Crystal; Space group; Theory; Remark; Result
Pu2Au2In; P4/mbm; PET-OMat-S (machine-learned potential); not the ground state; "cell volume V 248.9 Å³; number of atoms in the cell 10"
Pt3IrGe2Si2; Pm; PBE; -; "cell volume V 127.9 Å³; number of atoms in the cell 8"
chalcopyrite CdSiAs2; I-42d; SevenNet-0 (machine-learned potential); -; "cell volume V 400.4 Å³; number of formula units Z 4; volume per atom 25.03 Å³"
AlB3N4; P-43m; PBEsol; -; "cell volume V 55.74 Å³; number of formula units Z 1"
TiCoAgAl; P4mm; PBE; -; "cell volume V 58.58 Å³; number of formula units Z 1"
Mg2Hf3; P-3m1; r2SCAN; -; "cell volume V 112.1 Å³; number of atoms in the cell 5; volume per atom 22.42 Å³"
AgZn2AlSe4; I-42m; HSE06; -; "cell volume V 383.2 Å³; number of formula units Z 2"
tetragonal LaVO4; -; r2SCAN; -; "cell volume V 364.3 Å³; number of atoms in the cell 24"
Nb3RuN4; P-3m1; r2SCAN; -; cell volume V (Z = 1) 84.85 Å³
ordered ScTa0.5Nb0.5O4; P-1; HSE06; -; cell volume V (12 atoms) 141.8 Å³
IrCo3Al4; P4/mmm; r2SCAN; -; "cell volume V 94.72 Å³; number of formula units Z 1"
Ti2ReB2; P4/mbm; r2SCAN; -; "cell volume V 111.2 Å³; number of formula units Z 2"
CaAu2Ge2; I4/mmm; r2SCAN; -; cell volume V (Z = 2) 204.5 Å³
Pt2RhIn; I-4m2; r2SCAN; -; "cell volume V (Z = 2) 127.4 Å³; volume per atom 15.93 Å³"
tetragonal Ru2Si3; P-4c2; PBEsol; -; cell volume V (Z = 4) 272.5 Å³
Au4H4SeS3; Cm; r²SCAN+D3(BJ); -; "cell volume V 445.6 Å³; number of formula units Z 2; volume per atom 18.57 Å³"
CsMnF6; Pa-3; r²SCAN+U; -; "cell volume V 554.9 Å³; number of atoms in the cell 32"
V5Ni; P2/m; LDA; -; "cell volume V 72.31 Å³; number of formula units Z 1"
CoRh; P3m1; PBEsol; -; "cell volume V (Z = 3) 73.78 Å³; volume per atom 12.30 Å³"
InS; P4_12_12; r2SCAN; -; "cell volume V (Z = 8) 535.9 Å³; volume per atom 33.50 Å³"
Ag2IrCuAl2; F222; PET-OMAD-S (machine-learned potential); -; cell volume V (Z = 4) 378.6 Å³
TlAgCd2Te4; Pmn2_1; r²SCAN+rVV10; -; "cell volume V 553.8 Å³; number of atoms in the cell 16; volume per atom 34.61 Å³"
PdSi2; Pnnm; LDA; -; cell volume V (Z = 2) 92.07 Å³
IrPt3; I4/mmm; r²SCAN+rVV10; -; "cell volume V 118.7 Å³; number of formula units Z 2"